Simulation summary

- Ca3PdPt8 in R3m: r2SCAN interband part of Im ε(ω) at a photon energy of 0.5 eV 81, interband part of Im ε(ω) at a photon energy of 0.75 eV 64, interband part of Im ε(ω) at a photon energy of 1 eV 51, interband part of Im ε(ω) at a photon energy of 1.25 eV 37, interband part of Im ε(ω) at a photon energy of 1.5 eV 32, interband part of Im ε(ω) at a photon energy of 2 eV 21
- CaIr3Sn7 in R-3c: r2SCAN interband part of Im ε(ω) at a photon energy of 3 eV 19, interband part of Im ε(ω) at a photon energy of 5 eV 12
- NiRuGe2 in Pmc21: r2SCAN interband part of Im ε(ω) at a photon energy of 0.5 eV 28, interband part of Im ε(ω) at a photon energy of 0.75 eV 32, interband part of Im ε(ω) at a photon energy of 1 eV 33, interband part of Im ε(ω) at a photon energy of 1.25 eV 27, interband part of Im ε(ω) at a photon energy of 1.5 eV 30, interband part of Im ε(ω) at a photon energy of 2 eV 18
- Co3Ge in Fm-3m: r2SCAN interband part of Im ε(ω) at a photon energy of 0.5 eV 6.6, interband part of Im ε(ω) at a photon energy of 0.75 eV 7.6, interband part of Im ε(ω) at a photon energy of 1 eV 12, interband part of Im ε(ω) at a photon energy of 1.25 eV 6.4, interband part of Im ε(ω) at a photon energy of 1.5 eV 16, interband part of Im ε(ω) at a photon energy of 2 eV 30
- Y3TeO7 in Cmcm: r2SCAN interband part of Im ε(ω) at a photon energy of 3 eV 0.68, interband part of Im ε(ω) at a photon energy of 5 eV 1.0
- BaSr2Pt in Cmcm: r2SCAN+rVV10 interband part of Im ε(ω) at a photon energy of 3 eV 4.9, interband part of Im ε(ω) at a photon energy of 5 eV 3.0
- TaWMoMn in F-43m: r2SCAN interband part of Im ε(ω) at a photon energy of 3 eV 28, interband part of Im ε(ω) at a photon energy of 5 eV 17
- YScMg2Pd4 in R-3m: r2SCAN interband part of Im ε(ω) at a photon energy of 0.5 eV 91, interband part of Im ε(ω) at a photon energy of 0.75 eV 23, interband part of Im ε(ω) at a photon energy of 1 eV 8.6, interband part of Im ε(ω) at a photon energy of 1.25 eV 4.4, interband part of Im ε(ω) at a photon energy of 1.5 eV 2.9, interband part of Im ε(ω) at a photon energy of 2 eV 6.4
- Ti10CSb6 in P-31m: r2SCAN interband part of Im ε(ω) at a photon energy of 0.5 eV 62, interband part of Im ε(ω) at a photon energy of 0.75 eV 47, interband part of Im ε(ω) at a photon energy of 1 eV 36, interband part of Im ε(ω) at a photon energy of 1.25 eV 31, interband part of Im ε(ω) at a photon energy of 1.5 eV 22, interband part of Im ε(ω) at a photon energy of 2 eV 17
- BaCuZnGa2 in I-4m2: r2SCAN interband part of Im ε(ω) at a photon energy of 3 eV 11, interband part of Im ε(ω) at a photon energy of 5 eV 5.2
- ZrPtCu4 in F-43m: r2SCAN interband part of Im ε(ω) at a photon energy of 0.5 eV 95, interband part of Im ε(ω) at a photon energy of 0.75 eV 64, interband part of Im ε(ω) at a photon energy of 1 eV 44, interband part of Im ε(ω) at a photon energy of 1.25 eV 19, interband part of Im ε(ω) at a photon energy of 1.5 eV 7.6, interband part of Im ε(ω) at a photon energy of 2 eV 18
- AuZnGa4 in P222: r2SCAN interband part of Im ε(ω) at a photon energy of 0.5 eV 196, interband part of Im ε(ω) at a photon energy of 0.75 eV 154, interband part of Im ε(ω) at a photon energy of 1 eV 109, interband part of Im ε(ω) at a photon energy of 1.25 eV 75, interband part of Im ε(ω) at a photon energy of 1.5 eV 52, interband part of Im ε(ω) at a photon energy of 2 eV 29
- Hf2Au3 in I4/mmm: r2SCAN interband part of Im ε(ω) at a photon energy of 3 eV 11, interband part of Im ε(ω) at a photon energy of 5 eV 9.8
- Y2HfIr4Si3 in P-4m2: r2SCAN interband part of Im ε(ω) at a photon energy of 0.5 eV 37, interband part of Im ε(ω) at a photon energy of 0.75 eV 27, interband part of Im ε(ω) at a photon energy of 1 eV 27, interband part of Im ε(ω) at a photon energy of 1.25 eV 22, interband part of Im ε(ω) at a photon energy of 1.5 eV 14, interband part of Im ε(ω) at a photon energy of 2 eV 13
- Fe5Rh2Pt in I4/mmm: r2SCAN interband part of Im ε(ω) at a photon energy of 3 eV 17, interband part of Im ε(ω) at a photon energy of 5 eV 6.6
- SnIrS3 in P21/m: r2SCAN+rVV10 interband part of Im ε(ω) at a photon energy of 3 eV 10, interband part of Im ε(ω) at a photon energy of 5 eV 9.5
- ZrFeAl5 in P4/mmm: r2SCAN interband part of Im ε(ω) at a photon energy of 0.5 eV 46, interband part of Im ε(ω) at a photon energy of 0.75 eV 24, interband part of Im ε(ω) at a photon energy of 1 eV 24, interband part of Im ε(ω) at a photon energy of 1.25 eV 23, interband part of Im ε(ω) at a photon energy of 1.5 eV 23, interband part of Im ε(ω) at a photon energy of 2 eV 17
- PrPt in Cmcm: r2SCAN interband part of Im ε(ω) at a photon energy of 3 eV 14, interband part of Im ε(ω) at a photon energy of 5 eV 7.9
- Mg2AgN in Cmcm: r2SCAN interband part of Im ε(ω) at a photon energy of 3 eV 5.1, interband part of Im ε(ω) at a photon energy of 5 eV 3.8
- Sr3Ag2Au9 in Immm: r2SCAN interband part of Im ε(ω) at a photon energy of 0.5 eV 62, interband part of Im ε(ω) at a photon energy of 0.75 eV 58, interband part of Im ε(ω) at a photon energy of 1 eV 35, interband part of Im ε(ω) at a photon energy of 1.25 eV 28, interband part of Im ε(ω) at a photon energy of 1.5 eV 22, interband part of Im ε(ω) at a photon energy of 2 eV 9.6
- Pd3AuSn2 in P-3m1: r2SCAN interband part of Im ε(ω) at a photon energy of 3 eV 8.4, interband part of Im ε(ω) at a photon energy of 5 eV 8.7
- ScPt2ZnGa2 in P-3m1: r2SCAN interband part of Im ε(ω) at a photon energy of 0.5 eV 75, interband part of Im ε(ω) at a photon energy of 0.75 eV 42, interband part of Im ε(ω) at a photon energy of 1 eV 24, interband part of Im ε(ω) at a photon energy of 1.25 eV 15, interband part of Im ε(ω) at a photon energy of 1.5 eV 14, interband part of Im ε(ω) at a photon energy of 2 eV 13
- Zr2NiSi in P21/m: r2SCAN interband part of Im ε(ω) at a photon energy of 0.5 eV 82, interband part of Im ε(ω) at a photon energy of 0.75 eV 43, interband part of Im ε(ω) at a photon energy of 1 eV 27, interband part of Im ε(ω) at a photon energy of 1.25 eV 24, interband part of Im ε(ω) at a photon energy of 1.5 eV 22, interband part of Im ε(ω) at a photon energy of 2 eV 14
- Zr6GaBi in Pm-3: r2SCAN interband part of Im ε(ω) at a photon energy of 0.5 eV 107, interband part of Im ε(ω) at a photon energy of 0.75 eV 55, interband part of Im ε(ω) at a photon energy of 1 eV 43, interband part of Im ε(ω) at a photon energy of 1.25 eV 33, interband part of Im ε(ω) at a photon energy of 1.5 eV 25, interband part of Im ε(ω) at a photon energy of 2 eV 21
- Sc2Mg3Cu2 in Cmmm: r2SCAN interband part of Im ε(ω) at a photon energy of 0.5 eV 90, interband part of Im ε(ω) at a photon energy of 0.75 eV 74, interband part of Im ε(ω) at a photon energy of 1 eV 58, interband part of Im ε(ω) at a photon energy of 1.25 eV 43, interband part of Im ε(ω) at a photon energy of 1.5 eV 27, interband part of Im ε(ω) at a photon energy of 2 eV 12
- RuAgZn2 in P4/mmm: r2SCAN interband part of Im ε(ω) at a photon energy of 0.5 eV 6.9, interband part of Im ε(ω) at a photon energy of 0.75 eV 9.7, interband part of Im ε(ω) at a photon energy of 1 eV 16, interband part of Im ε(ω) at a photon energy of 1.25 eV 21, interband part of Im ε(ω) at a photon energy of 1.5 eV 22, interband part of Im ε(ω) at a photon energy of 2 eV 14
- CoAuTe4 in C2/m: r2SCAN+rVV10 interband part of Im ε(ω) at a photon energy of 0.5 eV 38, interband part of Im ε(ω) at a photon energy of 0.75 eV 44, interband part of Im ε(ω) at a photon energy of 1 eV 48, interband part of Im ε(ω) at a photon energy of 1.25 eV 50, interband part of Im ε(ω) at a photon energy of 1.5 eV 34, interband part of Im ε(ω) at a photon energy of 2 eV 25
- Hf2NiPd in C2/m: r2SCAN interband part of Im ε(ω) at a photon energy of 3 eV 12, interband part of Im ε(ω) at a photon energy of 5 eV 9.8
- NbV3Cr4 in P4/mmm: r2SCAN interband part of Im ε(ω) at a photon energy of 3 eV 31, interband part of Im ε(ω) at a photon energy of 5 eV 11
- Sc5Sb4Se in Immm: r2SCAN interband part of Im ε(ω) at a photon energy of 0.5 eV 6.8, interband part of Im ε(ω) at a photon energy of 0.75 eV 8.4, interband part of Im ε(ω) at a photon energy of 1 eV 11, interband part of Im ε(ω) at a photon energy of 1.25 eV 11, interband part of Im ε(ω) at a photon energy of 1.5 eV 11, interband part of Im ε(ω) at a photon energy of 2 eV 13
- ZrNiAl2 in R-3m: r2SCAN interband part of Im ε(ω) at a photon energy of 0.5 eV 57, interband part of Im ε(ω) at a photon energy of 0.75 eV 46, interband part of Im ε(ω) at a photon energy of 1 eV 26, interband part of Im ε(ω) at a photon energy of 1.25 eV 22, interband part of Im ε(ω) at a photon energy of 1.5 eV 21, interband part of Im ε(ω) at a photon energy of 2 eV 18
- Hf4Ni2Al5 in P2/m: r2SCAN interband part of Im ε(ω) at a photon energy of 3 eV 17, interband part of Im ε(ω) at a photon energy of 5 eV 8.9